DFT results

formula, symmetry, functional, energy separation between the two highest valence bands [eV]
C6H8ClNO, P21/c, r2SCAN+rVV10, 0.00
LaLuCu2O2S2, P4mm, r2SCAN meta-GGA, 0.00
C14H11N3S, C2, r2SCAN+rVV10, 0.16
tetragonal RaPbCl4, P4/mmm, r2SCAN+rVV10, 0.42
monoclinic Zn2TeSe, Cm, r2SCAN+rVV10, 0.06
tetragonal Sr4SiP4, P4_2/nmc, r2SCAN+rVV10, 0.00
monoclinic V2MoO8, C2/m, r2SCAN meta-GGA, 0.08
cubic Cs2LiTlCl6, Fm-3m, r2SCAN+rVV10, 0.00
orthorhombic AuScSnS3, Cmcm, r2SCAN meta-GGA, 0.26
monoclinic Li3Zn2SbO6, C2/m, r2SCAN meta-GGA, 0.02
monoclinic C14H14Cl2Sn, C2/c, r2SCAN+rVV10, 0.00
RbLiBaF4, Cmcm, r2SCAN meta-GGA, 0.00
trigonal CsInHfF6, P312, r2SCAN meta-GGA, 2.74
Rb3NiH5, P4/mbm, r2SCAN meta-GGA, 0.00
orthorhombic TlIn3F10, Pmma, r2SCAN meta-GGA, 0.00
monoclinic Cd3(SeO3)2Cl2, C2/m, r2SCAN meta-GGA, 0.20
P4N4Br8, P42/n, r2SCAN+rVV10, 0.00
tetragonal Tl2CdGeS4, I-42m, r2SCAN+rVV10, 0.88
monoclinic SrY2PtO6, P2_1/c, r2SCAN meta-GGA, 0.00
orthorhombic BaCaZnF6, Imma, r2SCAN meta-GGA, 0.29
monoclinic Ca2CdTeO6, P2_1/c, r2SCAN meta-GGA, 0.00
monazite PrPO4, -, r2SCAN meta-GGA, 0.02
orthorhombic KCuSc2S4, Cmcm, r2SCAN meta-GGA, 0.10
triclinic C13H13F3N2O2, P-1, r2SCAN+rVV10, 0.05